Simulation summary

r2SCAN+rVV10 predicts that K2LiInAs2 (potassium lithium indium arsenide) (space group Cmce, orthorhombic) has a Cv(50 K) of 54.0 J/(mol K), a Cv(100 K) of 103.2 J/(mol K), a Cv(200 K) of 133.8 J/(mol K), a Cv(298 K) of 142.2 J/(mol K), a Cv(600 K) of 147.6 J/(mol K) and a Cv(1000 K) of 148.8 J/(mol K).

r2SCAN+rVV10 gives Cd2Br3F (space group C2/m) a Cv(50 K) of 66.0 J/(mol K), a Cv(100 K) of 110.4 J/(mol K), a Cv(200 K) of 136.8 J/(mol K), a Cv(298 K) of 143.4 J/(mol K), a Cv(600 K) of 148.2 J/(mol K) and a Cv(1000 K) of 148.8 J/(mol K).

DFT (r2SCAN) gives Ba3CaPdO6 (space group R-3c) a Cv(50 K) of 50 J/(mol K), a Cv(100 K) of 114 J/(mol K), a Cv(200 K) of 197 J/(mol K), a Cv(298 K) of 232 J/(mol K), a Cv(600 K) of 263 J/(mol K) and a Cv(1000 K) of 270 J/(mol K).

r2SCAN+rVV10 gives NaGdCl4 (sodium gadolinium chloride) (space group P-1, triclinic) a Cv(50 K) of 51.6 J/(mol K), a Cv(100 K) of 102.0 J/(mol K), a Cv(200 K) of 133.8 J/(mol K), a Cv(298 K) of 142.2 J/(mol K), a Cv(600 K) of 147.6 J/(mol K) and a Cv(1000 K) of 148.8 J/(mol K).

r2SCAN+U predicts that WPO5 (space group P212121, orthorhombic) has a Cv(50 K) of 16.8 J/(mol K), a Cv(100 K) of 45.5 J/(mol K), a Cv(200 K) of 89.6 J/(mol K), a Cv(298 K) of 116.2 J/(mol K), a Cv(600 K) of 151.9 J/(mol K) and a Cv(1000 K) of 165.2 J/(mol K).

DFT (r2SCAN) predicts that Au2Al (space group Pnma) has a Cv(50 K) of 36.0 J/(mol K), a Cv(100 K) of 55.8 J/(mol K), a Cv(200 K) of 68.4 J/(mol K), a Cv(298 K) of 71.7 J/(mol K), a Cv(600 K) of 74.1 J/(mol K) and a Cv(1000 K) of 74.4 J/(mol K).

r2SCAN+rVV10 gives AuGaSe2 (gold gallium selenide) (space group P42/m, tetragonal) a Cv(50 K) of 42.8 J/(mol K), a Cv(100 K) of 69.6 J/(mol K), a Cv(200 K) of 89.6 J/(mol K), a Cv(298 K) of 94.8 J/(mol K), a Cv(600 K) of 98.4 J/(mol K) and a Cv(1000 K) of 99.2 J/(mol K).

DFT (r2SCAN) predicts that ZnAu2O4 (zinc gold oxide) (space group I41/amd, tetragonal) has a Cv(50 K) of 34.3 J/(mol K), a Cv(100 K) of 70.0 J/(mol K), a Cv(200 K) of 110.6 J/(mol K), a Cv(298 K) of 135.1 J/(mol K), a Cv(600 K) of 162.4 J/(mol K) and a Cv(1000 K) of 170.1 J/(mol K).

DFT (r2SCAN) predicts that BaHfGe2O7 (space group C2) has a Cv(50 K) of 38 J/(mol K), a Cv(100 K) of 96 J/(mol K), a Cv(200 K) of 168 J/(mol K), a Cv(298 K) of 207 J/(mol K), a Cv(600 K) of 252 J/(mol K) and a Cv(1000 K) of 265 J/(mol K).

DFT (r2SCAN) predicts that Cu2GaAlS4 (space group I-4) has a Cv(50 K) of 44.8 J/(mol K), a Cv(100 K) of 96.0 J/(mol K), a Cv(200 K) of 153.6 J/(mol K), a Cv(298 K) of 176.0 J/(mol K), a Cv(600 K) of 192.8 J/(mol K) and a Cv(1000 K) of 196.8 J/(mol K).

r2SCAN+rVV10 gives PbFCl-type BaHBr a Cv(50 K) of 29.7 J/(mol K), a Cv(100 K) of 43.2 J/(mol K), a Cv(200 K) of 51.0 J/(mol K), a Cv(298 K) of 57.6 J/(mol K), a Cv(600 K) of 68.4 J/(mol K) and a Cv(1000 K) of 72.3 J/(mol K).

DFT (r2SCAN) gives ordered ZnTe0.125Se0.875 (space group F-43m, cubic) a Cv(50 K) of 17.0 J/(mol K), a Cv(100 K) of 33.8 J/(mol K), a Cv(200 K) of 44.8 J/(mol K), a Cv(298 K) of 47.4 J/(mol K), a Cv(600 K) of 49.2 J/(mol K) and a Cv(1000 K) of 49.6 J/(mol K).

r2SCAN+U predicts that BaV4O9 (space group P2/c) has a Cv(50 K) of 38 J/(mol K), a Cv(100 K) of 101 J/(mol K), a Cv(200 K) of 202 J/(mol K), a Cv(298 K) of 259 J/(mol K), a Cv(600 K) of 319 J/(mol K) and a Cv(1000 K) of 337 J/(mol K).

DFT (r2SCAN) gives NaNiH3 (sodium nickel hydride) (space group Pm-3m, cubic) a Cv(50 K) of 6.5 J/(mol K), a Cv(100 K) of 26.0 J/(mol K), a Cv(200 K) of 46.5 J/(mol K), a Cv(298 K) of 62.0 J/(mol K), a Cv(600 K) of 95.5 J/(mol K) and a Cv(1000 K) of 111.5 J/(mol K).

DFT (r2SCAN) gives MgO (magnesium oxide) (space group P63/mmc, hexagonal) a Cv(50 K) of 1.0 J/(mol K), a Cv(100 K) of 8.2 J/(mol K), a Cv(200 K) of 26.8 J/(mol K), a Cv(298 K) of 36.8 J/(mol K), a Cv(600 K) of 46.0 J/(mol K) and a Cv(1000 K) of 48.4 J/(mol K). Experiment gives MgO (periclase) a heat capacity of 8.88 cal/(mol K) (298 K, macrocrystalline).

DFT (r2SCAN) gives SrGaO(BO3) (space group Pccn, orthorhombic) a Cv(50 K) of 24.5 J/(mol K), a Cv(100 K) of 57.4 J/(mol K), a Cv(200 K) of 95.9 J/(mol K), a Cv(298 K) of 119.0 J/(mol K), a Cv(600 K) of 152.6 J/(mol K) and a Cv(1000 K) of 165.2 J/(mol K).

DFT (r2SCAN) gives Sc3GeSe2 (space group Immm) a Cv(50 K) of 33.6 J/(mol K), a Cv(100 K) of 90.6 J/(mol K), a Cv(200 K) of 130.2 J/(mol K), a Cv(298 K) of 140.4 J/(mol K), a Cv(600 K) of 147.0 J/(mol K) and a Cv(1000 K) of 148.8 J/(mol K).

DFT (r2SCAN) predicts that SrZrWO6 (strontium zirconium tungsten oxide) (space group P-31c, trigonal) has a Cv(50 K) of 36.9 J/(mol K), a Cv(100 K) of 78.3 J/(mol K), a Cv(200 K) of 136.8 J/(mol K), a Cv(298 K) of 171.0 J/(mol K), a Cv(600 K) of 207.9 J/(mol K) and a Cv(1000 K) of 217.8 J/(mol K).

r2SCAN+U+rVV10 gives CoSb2S2O4F12 (space group P-1, triclinic) a Cv(50 K) of 122 J/(mol K), a Cv(100 K) of 231 J/(mol K), a Cv(200 K) of 351 J/(mol K), a Cv(298 K) of 412 J/(mol K), a Cv(600 K) of 483 J/(mol K) and a Cv(1000 K) of 506 J/(mol K).

DFT (r2SCAN) gives NaSr3NbO6 (sodium strontium niobium oxide) (space group R-3c, rhombohedral) a Cv(50 K) of 42 J/(mol K), a Cv(100 K) of 112 J/(mol K), a Cv(200 K) of 194 J/(mol K), a Cv(298 K) of 229 J/(mol K), a Cv(600 K) of 261 J/(mol K) and a Cv(1000 K) of 270 J/(mol K).

DFT (r2SCAN) predicts that UWB4 (uranium tungsten boride) (space group Cmmm, orthorhombic) has a Cv(50 K) of 15.6 J/(mol K), a Cv(100 K) of 38.4 J/(mol K), a Cv(200 K) of 73.8 J/(mol K), a Cv(298 K) of 100.2 J/(mol K), a Cv(600 K) of 133.2 J/(mol K) and a Cv(1000 K) of 143.4 J/(mol K).

DFT (r2SCAN) predicts that Cr2VSe4 (chromium vanadium selenide) (space group C2/m, monoclinic) has a Cv(50 K) of 39.9 J/(mol K), a Cv(100 K) of 102.9 J/(mol K), a Cv(200 K) of 149.8 J/(mol K), a Cv(298 K) of 163.1 J/(mol K), a Cv(600 K) of 171.5 J/(mol K) and a Cv(1000 K) of 173.6 J/(mol K).

DFT (r2SCAN) gives wurtzite ZnS (space group P63mc, hexagonal) a Cv(50 K) of 11.6 J/(mol K), a Cv(100 K) of 25.4 J/(mol K), a Cv(200 K) of 40.2 J/(mol K), a Cv(298 K) of 45.0 J/(mol K), a Cv(600 K) of 48.6 J/(mol K) and a Cv(1000 K) of 49.4 J/(mol K). As measured, ZnS (sphalerite, F-43m) has a heat capacity of 46 J/(mol K).

r2SCAN+rVV10 predicts that BaIn2Se4 (space group I422) has a Cv(50 K) of 81.2 J/(mol K), a Cv(100 K) of 132.3 J/(mol K), a Cv(200 K) of 161.0 J/(mol K), a Cv(298 K) of 168.0 J/(mol K), a Cv(600 K) of 172.9 J/(mol K) and a Cv(1000 K) of 174.3 J/(mol K).